Calculated properties

germanium(IV) oxide (space group P6_3/mmc) / PW91 / cell volume V (Z = 4) 263.5 Å³ / volume per atom 21.96 Å³
Fe3RuCoNi2 (space group Amm2) / r²SCAN / unit cell volume 330.1 Å³ / number of formula units Z 4
Sn2SiO6 (space group P21) / r2SCAN+rVV10 / conventional cell volume (Z = 8) 848.2 Å³
Sr2PdAs (space group Fm-3m) / r²SCAN / volume of the conventional unit cell (Z = 4) 418.2 Å³ / volume per atom 26.14 Å³
CsScMoWO8 (space group P3m1) / r²SCAN / cell volume (12 atoms) 239.4 Å³
V3Mn4Si (space group R-3m) / PET-OMat-S (machine-learned potential) / cell volume V (hexagonal axes, 24 atoms) 278.6 Å³ / volume per atom 11.61 Å³
Sr2Pd3ZnGa4 (space group P-4m2) / r²SCAN / cell volume 200.4 Å³ / number of atoms in the cell 10
tetragonal triuranium silicide / HSE06 / unit cell volume (16 atoms) 311.0 Å³